First-principles data

Task: estimate the WC result for SrCuIrGe2 (I-4m2, No. 119).
Answer: unit cell volume (10 atoms) 186.7 Å³

Task: estimate the DFT-r2SCAN result for Ba2NiCoO6 (P-3m1, No. 164).
Answer: unit cell volume (Z = 1) 132.5 Å³

Task: estimate the SCAN+rVV10 result for SrTiN2 (P4/nmm, No. 129).
Answer: unit cell volume 115.3 Å³ and number of formula units Z 2

Q: What does DFT-r2SCAN give for YRuGa (Pnma, No. 62)?
A: The unit cell volume (Z = 4) is 227.4 Å³ and the volume per atom is 18.95 Å³.

Task: estimate the DFT-r2SCAN result for cesium manganese tribromide (P6_3/mmc, No. 194).
Answer: conventional cell volume 331.3 Å³, number of formula units Z 2 and volume per atom 33.13 Å³

Q: What does DFT-PBEsol give for Mn2Fe5Co (C2/m, No. 12)?
A: The volume of the unit cell is 172.6 Å³ and the number of atoms in the cell is 16.

Task: estimate the Stillinger-Weber (force field) result for Cd3SSe2 (Cm).
Answer: cell volume V 640.9 Å³ and number of atoms in the cell 24

Task: estimate the DFT (LDA) result for Rb2SrZn2S4 (C2/m, No. 12).
Answer: volume of the unit cell (Z = 2) 442.7 Å³ and volume per atom 24.60 Å³

Task: estimate the r²SCAN+rVV10 result for CoPd2Te6 (C2/m, No. 12).
Answer: cell volume V (Z = 2) 429.7 Å³

Task: estimate the r²SCAN+D4 result for Pt3Te (R-3, No. 148).
Answer: volume of the unit cell (hexagonal axes, 24 atoms) 487.7 Å³

Q: What does PET-OMat-S (machine-learned potential) give for CrCu5As (P4/mmm, No. 123) (remark: not the ground state; doubtful: it relaxed to a cell whose proportions differ from the given one's by over 8%)?
A: The volume of the conventional unit cell is 98.37 Å³ and the number of atoms in the cell is 7.

Q: What does DFT-r2SCAN give for InRe3N6 (P-62m, No. 189)?
A: The volume of the conventional unit cell (10 atoms) is 119.1 Å³ and the volume per atom is 11.91 Å³.

Task: estimate the EAM (force field) result for MgZrAuAg (F-43m, No. 216).
Answer: cell volume V (Z = 4) 311.8 Å³

Q: What does r²SCAN+D3(BJ) give for MgCd2Cl6 (P-31m, No. 162)?
A: The unit cell volume (9 atoms) is 214.1 Å³.

Task: estimate the DFT (LDA) result for Hf2Al (I4/mmm, No. 139).
Answer: volume of the conventional unit cell 114.9 Å³ and number of formula units Z 2

Q: What does r²SCAN+rVV10 give for aluminium monotelluride (C2/m, No. 12)?
A: The unit cell volume (Z = 12) is 756.0 Å³.

Task: estimate the r²SCAN+rVV10 result for Cs2Nb(O2)F5 (Fmm2, No. 42).
Answer: conventional cell volume 808.8 Å³ and number of formula units Z 4

Task: estimate the DFT-PBEsol result for wurtzite carborundum.
Answer: volume of the conventional unit cell 41.34 Å³ and number of formula units Z 2

Task: estimate the DFT-PBE result for CeTa4B4 (Pmmn, No. 59).
Answer: unit cell volume 235.3 Å³, number of atoms in the cell 18 and volume per atom 13.07 Å³

Task: estimate the DFT-PBEsol result for Fr2NaGaF6 (Fm-3m, No. 225).
Answer: volume of the unit cell (Z = 4) 678.3 Å³

Q: What does DFT-PBEsol give for AgCu2GaSe4 (I-42m, No. 121)?
A: The volume of the unit cell is 349.9 Å³, the number of atoms in the cell is 16 and the volume per atom is 21.87 Å³.

Q: What does revPBE+D3 give for A15 Mo3Ga?
A: The conventional cell volume is 116.8 Å³ and the number of atoms in the cell is 8.

Q: What does EAM (force field) give for TiCoAgAl (P4mm) (remark: doubtful: it relaxed to a cell whose proportions differ from the given one's by over 8%)?
A: The cell volume is 62.95 Å³, the number of atoms in the cell is 4 and the volume per atom is 15.74 Å³.

Q: What does PET-OMat-S (machine-learned potential) give for MnCoB2 (Pmn2_1, No. 31)?
A: The unit cell volume (8 atoms) is 64.47 Å³.

Task: estimate the EAM (force field) result for MoNi (P4/nmm, No. 129) (remark: doubtful: it relaxed to a cell whose proportions differ from the given one's by over 8%).
Answer: volume of the unit cell (Z = 2) 55.26 Å³

Task: estimate the DFT-r2SCAN result for CsInBr3 (Fm-3m, No. 225).
Answer: cell volume V 1529 Å³ and number of atoms in the cell 40

Q: What does HSE06+D3 give for PbBi2Te4 (R-3m, No. 166)?
A: The cell volume V (hexagonal axes, 21 atoms) is 682.7 Å³.

Q: What does PET-MAD-S 1.6 (machine-learned potential) give for InGaAlSb3 (I4mm, No. 107)?
A: The cell volume is 323.1 Å³ and the number of atoms in the cell is 12.

Task: estimate the MACE-MPA-0 (machine-learned potential) result for Al6BAs7 (R3m).
Answer: volume of the unit cell (hexagonal axes, 42 atoms) 932.0 Å³ and volume per atom 22.19 Å³

Q: What does DFT-r2SCAN give for Mg5Y (P6/mmm)?
A: The unit-cell volume is 149.3 Å³ and the number of formula units Z is 1.

Q: What does DFT-PBEsol give for WTiO4 (Pmc2_1, No. 26)?
A: The volume of the unit cell is 196.5 Å³, the number of atoms in the cell is 12 and the volume per atom is 16.38 Å³.

Task: estimate the PBE+D3 result for Ga4SnS7 (Pc) (remark: D3 may have made this false).
Answer: volume of the conventional unit cell (24 atoms) 551.8 Å³ and volume per atom 22.99 Å³